amorphous Al2Sn2O7 on GaN; r²SCAN with hybrid band edges (remark: a learned potential made the glass); hole barrier height 1.28 eV
tetragonal Sc2CS (I-42d, tetragonal); PET-OMat-S+D3(BJ) (machine-learned potential); cell volume per atom 17 Å³/atom
orthorhombic SnSO4 (Pnma, orthorhombic); r²SCAN+rVV10; r.m.s. amplitude of vibration of tin parallel to the a axis at 298 K 0.131 Å; u_rms(Sn) along b at 298 K 0.131 Å; rms vibrational amplitude of tin in the c direction at 298 K 0.143 Å; r.m.s. amplitude of vibration of sulfur parallel to the a axis at 298 K 0.117 Å; u_rms(S) along b at 298 K 0.102 Å; rms vibrational amplitude of sulfur in the c direction at 298 K 0.116 Å
BaPdGa6 (P4/mmm), +1% biaxial strain in the (001) plane; PET-OMAD-S (machine-learned potential); strain energy 1.376 meV atom⁻¹; half-trace of the in-plane stress tensor (compression negative) 1.100 GPa